Hf$_{2}$NiIr$_{5}$ [P4/mmm, no. 123] / r²SCAN / conventional cell volume (Z = 1) 119.4 Å³ / volume per atom 14.93 Å³
Mg$_{2}$HgHf$_{3}$Ti$_{3}$Ag$_{3}$ [Cmm2, no. 35] / HISS+SOC / conventional cell volume 460.6 Å³ / number of formula units Z 2
TlPdTe [C2/m] / r2SCAN+rVV10 / conventional cell volume 320.9 Å³ / number of formula units Z 4 / volume per atom 26.74 Å³
CaFe2O4-type SrY$_{2}$O$_{4}$ / HSEsol / conventional cell volume 397.0 Å³ / number of formula units Z 4 / volume per atom 14.18 Å³
UHIBr [R3m, no. 160] / r2SCAN+rVV10 / conventional cell volume (hexagonal axes) 313.4 Å³ / number of atoms in the cell 12
GeO$_{2}$ [I4$_{1}$/amd, no. 141] / rigid-ion Morse (force field) / conventional cell volume 122.3 Å³ / number of atoms in the cell 12 / volume per atom 10.19 Å³
La$_{6}$Al$_{2}$O [Fm$\bar{3}$m, no. 225] / PBEsol / conventional cell volume (36 atoms) 976.4 Å³
Sc$_{4}$Au$_{4}$CuAg$_{3}$ [I4mm, no. 107] / r²SCAN / conventional cell volume (24 atoms) 431.3 Å³